With the Boltzmann equation for a metal (on r2SCAN's electron-phonon coupling, with PBEsol's spin-orbit correction), we obtain for PdSnSe₂ [R3̄m] (spin-orbit: if heavy) a ρ_ph(300 K) from r2SCAN with any SOC correction of 39.67 uOhm cm, a phonon-limited electrical resistivity at 300 K in the lowest-resistivity direction of 38.04 uOhm cm, an electrical resistivity anisotropy ratio (max/min) of 1.07, a r2SCAN electron mean free path at 300 K, including any spin-orbit correction of 2.8 nm, a Drude relaxation time at 300 K (r2SCAN, with any spin-orbit correction) of 3.3 fs and a 300 K resistivity of 8-nm-wide square nanowires from r2SCAN, corrected for spin-orbit interaction where applicable of 50.9 uOhm cm.

Calculations on Ti₃NbC₄ [Pm3̄m] (spin-orbit: if heavy) with phonons alone in r2SCAN, at 300 K yield a ρ_ph(300 K) from r2SCAN with any SOC correction of 15.95 uOhm cm and a r2SCAN electron mean free path at 300 K, including any spin-orbit correction of 8.7 nm.